First-principles data

MgCN₂ (space group R3̄m, #166), substitutional vanadium on the magnesium site by r2SCAN with HSE06 band edges → transition level ε(2+/+) measured from the VBM 0.37 eV, transition level ε(2+/+) measured down from the CBM 4.71 eV, transition level ε(+/0) measured from the VBM 1.94 eV, transition level ε(+/0) measured down from the CBM 3.15 eV, transition level ε(0/3-) measured from the VBM 4.46 eV, transition level ε(0/3-) measured down from the CBM 0.62 eV
TlTaS₃ (space group Pnma, #62), hydrogen interstitial defect, in the growth that favours it most by r2SCAN with HSE06 band edges → formation energy ΔEf with the Fermi level at the center of the bandgap 0.44 eV
Y₂Cu₃AlGe₄ (space group P4̄m2, #115) by r²SCAN → optical dielectric constant (real part, 633 nm) 3.2, ε″(633 nm) 23
Ge₆SSe₄Te (space group P3m1, #156), neutral antisite selenium on the germanium sublattice (site 6 of 6), 48-atom cell, from the pure elements by PBEsol (remark: doubtful) → energy of formation 1.64 eV
CsPuBr₂Cl₆ (space group P1̄, #2) by r2SCAN+U → theoretical direct band gap 0.81 eV, theoretical band gap including spin-orbit coupling 0.68 eV
SrMg₅P₄ (space group P3̄m1, #164) by r²SCAN → phonon cut-off frequency ν_max 400 1/cm, highest long-wavelength LO phonon frequency ωLO 400 1/cm, average phonon frequency 226 1/cm, Debye temperature from the mean lattice vibrational frequency 433 K, largest gap in the phonon spectrum 0 1/cm, vibrational zero-point energy 42.0 meV per atom
Zr5Bi3P (space group P63/mcm) by r²SCAN → number of electrons in occupied 4d states per Zr atom 3.3, mean energy of the filled zirconium 4d states measured from the Fermi level -2.36 eV, number of electrons in occupied 6s states per Bi atom 1.6, mean energy of the filled bismuth 6s states measured from the Fermi level -12.00 eV, number of electrons in occupied 6p states per Bi atom 3.5, mean energy of the filled bismuth 6p states measured from the Fermi level -3.81 eV
AlGaNb₂O₈ (space group Cm, #8), +0.5% uniaxial strain along [001] by r²SCAN → energy difference ΔE with respect to the unstrained lattice 0.191 meV per atom, uniaxial normal stress (compression negative) 1.172 GPa
CsSrBiBr6 (space group P312), (11-20) surface, 7.6 Å film by r²SCAN → conduction band minimum below the vacuum level 2.72 eV
hcp Nb by r2SCAN+rVV10 → D(E) averaged from about 0.4 eV below to about 0.4 eV above EF 1.285 states/eV per atom
Li6PS5I (space group Cc) by r²SCAN → square root of the a-axis mean-square displacement of S at 298 K 0.122 Å, u_rms(S) along b at 298 K 0.123 Å, rms vibrational amplitude of sulfur in the c direction at 298 K 0.125 Å, square root of the a-axis mean-square displacement of I at 298 K 0.140 Å, u_rms(I) along b at 298 K 0.143 Å, rms vibrational amplitude of iodine in the c direction at 298 K 0.136 Å
Sr₂NiPt₃Ga₄ (space group P4̄m2, #115) by r²SCAN → number of electrons in occupied 3d states per Ni atom 9.0, mean energy of the filled nickel 3d states measured from the Fermi level -1.64 eV, number of electrons in occupied 5d states per Pt atom 9.1, mean energy of the filled platinum 5d states measured from the Fermi level -3.61 eV, number of electrons in occupied 4s states per Ga atom 1.3, mean energy of the filled gallium 4s states measured from the Fermi level -6.68 eV
Mn₃TiSb₂(PO₄)₆ (space group P1, #1) by r2SCAN+U shifted to the HSE06 gap → theoretical absorption edge offset above Eg 0.18 eV, direct absorption onset at α = 10 μm⁻¹ 2.31 eV, direct optical absorption coefficient α at λ = 589 nm 0.00 per μm, theoretical maximum power conversion efficiency of a 0.5 μm thick solar cell from direct absorption 12.8 %
MoTe₂ (001) (P2₁/m)/Y₆WO₁₂ (112̄0) (R3̄) interface by r2SCAN+rVV10 (remark: this method failed a lab check: work of separation) → work of separation per unit area 0.51 J/m2
BaAg₂Ge₂ (space group I4/mmm, #139) by r²SCAN → number of electrons in occupied 5p states per Ba atom 6.0, mean energy of the filled barium 5p states measured from the Fermi level -13.31 eV, number of electrons in occupied 4d states per Ag atom 9.8, mean energy of the filled silver 4d states measured from the Fermi level -4.86 eV, number of electrons in occupied 4s states per Ge atom 1.6, mean energy of the filled germanium 4s states measured from the Fermi level -8.34 eV
Sr₂Mg₃ZnP₄ (space group P3̄m1, #164) by LAK → net magnetic moment μ 0.00 μB per atom
RbRhSe₂ (space group R3̄m, #166) by rev-vdW-DF2 → V/N 23.9 A^3/atom
Sr4In6O12Te (space group I-43m) by r²SCAN → lowest optical phonon frequency at Γ (imaginary shown as negative) 26.22 1/cm
Cs₅FeO₄ (space group P2₁/c, #14) by HSE06 → theoretical direct band gap 2.69 eV
CdPaBr₆ (space group C2/m, #12) by r2SCAN+rVV10 → ΔE_hull 42 meV per atom, cohesive energy 3.54 eV atom⁻¹, ρ 5.21 g/cm³, DFT+SOC formation energy -1.401 eV atom⁻¹
AlAs (110) (F4̄3m)/SrMg₂As₂ (0001) (P3̄m1) interface by r2SCAN+rVV10 → work of separation per unit area 0.77 J/m2, minimum interfacial distance 2.50 Å, interface dipole Δ 1.46 eV
MgZnSeS (space group P3m1, #156) by r²SCAN → phonon contribution to the Helmholtz free energy (T = 50 K) 36 meV per atom, phonon contribution to the Helmholtz free energy (T = 100 K) 33 meV per atom, phonon contribution to the Helmholtz free energy (T = 200 K) 15 meV per atom, phonon contribution to the Helmholtz free energy (T = 298 K) -12 meV per atom, phonon contribution to the Helmholtz free energy (T = 600 K) -139 meV per atom, phonon contribution to the Helmholtz free energy (T = 1000 K) -365 meV per atom
BeZn₂S₃ (space group Imm2, #44), at 6 GPa by r2SCAN+D3(BJ)-ATM → low-frequency dielectric constant 7.6
KPaGeO₅ (space group C2/c, #15) by r2SCAN shifted to the HSE06 gap with spin–orbit coupling → direct absorption onset at α = 1 μm⁻¹ 5.41 eV, theoretical absorption edge offset above Eg 0.42 eV, direct absorption onset at α = 10 μm⁻¹ 6.09 eV, direct optical absorption coefficient α at λ = 589 nm 0.00 per μm, theoretical maximum power conversion efficiency of a 0.5 μm thick solar cell from direct absorption 0.0 %
Sc₂SnAs (space group Cmcm, #63) by r²SCAN → principal component of the electric field gradient at the tin site -14.7 ×10²¹ V/m², quadrupole asymmetry parameter for tin 0.97, principal component of the electric field gradient at the arsenic site -7.16 ×10²¹ V/m², quadrupole asymmetry parameter for arsenic 0.00, magnitude of the As quadrupole coupling constant 53.8 MHz, frequency of the uppermost As NQR line 26.9 MHz
Cd2HgSe3 (space group Cc), +1.5% biaxial strain in the (001) plane by Stillinger-Weber (force field) → lowest optical phonon frequency at Γ (imaginary shown as negative) 59.93 1/cm
RbBaScSi₃O₉ (space group P2₁/c, #14), substitutional aluminum on the silicon site, site 4e at 0.25 0.75 0.82 by r2SCAN with HSE06 band edges (remark: further charges may be stable) → zero-phonon line for electron capture in charge state 0 4.63 eV, relaxation energy for electron capture in charge state 0 1.76 eV, mean energy of the phonons coupled to electron capture by a center of charge 0 59 meV, classical electron capture barrier ΔEb (initial charge 0) 1.17 eV, free-to-bound emission peak (radiative electron capture, initial q = 0) 2.87 eV, emission linewidth at 300 K for electron capture by the 0 charge state 0.84 eV
AgCdVO₄ (space group Cmcm, #63) by r²SCAN → ρ 5.89 g/cm³, signed distance to the hull of all other phases (positive above) -20 meV per atom, cohesive energy 4.61 eV atom⁻¹
melt-quenched amorphous SiCO (atomic ratio Si:C:O = 9:84:7, density 2.307 g/cm³) by r2SCAN+rVV10 (remark: a learned potential made the glass; this method failed its lab check; its conductivities tend to be low) → diffuson thermal conductivity (Allen-Feldman) at 300 K 1.47 W m⁻¹ K⁻¹, thermal diffusivity (300 K) 0.826 mm²/s
Sc4PdAg2Ga (space group R-3m) by PBEsol → B0 98 GPa
(011)-oriented C₂H₈Br₃CuNO surface (space group P1̄, #2), 2 H termination above 2 H and C, from the bulk band edges by r2SCAN+rVV10 → conduction band minimum below the vacuum level 4.80 eV
Cmmm Nb5B6(010) on Fm-3m VH2(110) by r2SCAN+rVV10 → work of separation per unit area 3.91 J/m2, minimum interfacial distance 1.94 Å, contact potential difference Φ(Nb₅B₆) − Φ(VH₂) 0.17 eV